Q: What does r2SCAN give for cubic Ba2HfZrO6 in Fm-3m, no. 225?
A: The cell volume V (40 atoms) is 588.8 Å³.

Task: estimate the r2SCAN result for Y5Ge3C in P63/mcm.
Answer: unit-cell volume 406.1 Å³ and number of formula units Z 2

Q: What does LDA give for PdFe in R-3m?
A: The volume of the unit cell (hexagonal axes) is 77.06 Å³, the number of formula units Z is 3 and the volume per atom is 12.84 Å³.

Q: What does PBE give for rhombohedral Rb3LuCl6 in R-3c, no. 167?
A: The volume of the unit cell (hexagonal axes) is 2174 Å³, the number of formula units Z is 6 and the volume per atom is 36.24 Å³.